Computed values

crystal; symmetry; case; theory; result
La2NiPdGe4; Amm2; -; r2SCAN; "shortest Ni–Ge distance 2.36 Å; shortest Pd–Ge distance 2.47 Å; shortest La–Ge distance 3.19 Å"
BiInS3; P21/m; hydrogen in an interstitial position; HSE06; "transition level ε(+/−) measured from the VBM 1.73 eV; transition level ε(+/−) measured down from the CBM 0.24 eV"
LaBiO4; I41/a; -; r2SCAN with spin–orbit coupling; 900 K conductivity-to-relaxation-time ratio (undoped) 0.00054 ×10¹⁸ per Ω m s
Sc2N; Fd-3m; -; r2SCAN+rVV10; V/N 15.8 Å^3/atom